{"formula": "gamma-PbGe4O9", "xc": "r2SCAN", "unit-cell volume (Z = 2) [Å³]": 358.1, "volume per atom [Å³]": 12.79}
{"formula": "RbNa2AgO2", "sg": "Pnnm", "xc": "LDA+U", "unit-cell volume (12 atoms) [Å³]": 212.9}
{"formula": "K2ReN3", "sg": "Cmc21", "xc": "PBE", "unit-cell volume (24 atoms) [Å³]": 507.1}
{"formula": "BiNi3O6", "sg": "Pbcm", "xc": "r²SCAN+U+rVV10", "unit-cell volume (Z = 4) [Å³]": 410.8}
{"formula": "Ga2O2(SeO3)", "sg": "P1", "xc": "r²SCAN+rVV10", "unit-cell volume (Z = 2) [Å³]": 198.7, "volume per atom [Å³]": 12.42}
{"formula": "Mg4SeTe3", "sg": "P-6m2", "xc": "PBEsol", "unit-cell volume [Å³]": 194.9, "number of formula units Z": 1}
{"formula": "HfGeSi2O8", "sg": "P3", "xc": "PET-OMAD-S (machine-learned potential)", "unit-cell volume (12 atoms) [Å³]": 225.0, "volume per atom [Å³]": 18.75}
{"formula": "Cu8Fe4Sc4Sn2O21", "sg": "P1", "xc": "r²SCAN+U", "unit-cell volume (Z = 1) [Å³]": 471.5}
{"formula": "Sc2Mg3Ag3", "sg": "R3m", "xc": "r2SCAN", "unit-cell volume (hexagonal axes) [Å³]": 469.9, "number of atoms in the cell": 24}
{"formula": "Mn3RhP2", "sg": "Pmc21", "xc": "r2SCAN", "unit-cell volume (Z = 2) [Å³]": 160.8}
{"formula": "CaGeTe2", "sg": "R-3m", "xc": "PET-OMat-S (machine-learned potential)", "unit-cell volume (hexagonal axes, 12 atoms) [Å³]": 363.6}
{"formula": "In2Se3", "sg": "Fddd", "xc": "r²SCAN+rVV10", "unit-cell volume (Z = 16) [Å³]": 2078}
{"formula": "Sr2Dy2CuAuTe3Se3", "sg": "P21/m", "xc": "r²SCAN+rVV10", "unit-cell volume (24 atoms) [Å³]": 650.9}
{"formula": "Ba3ZnO4", "sg": "Pmm2", "xc": "r2SCAN", "unit-cell volume [Å³]": 148.6, "number of formula units Z": 1}
{"formula": "chalcopyrite CuGaS2", "sg": "I-42d", "xc": "r²SCAN+D3", "unit-cell volume (Z = 4) [Å³]": 292.8, "volume per atom [Å³]": 18.30}
{"formula": "Ca2Y4SO7", "sg": "R3m", "xc": "r²SCAN+D3(BJ)-ATM", "unit-cell volume (hexagonal axes, Z = 3) [Å³]": 697.2, "volume per atom [Å³]": 16.60}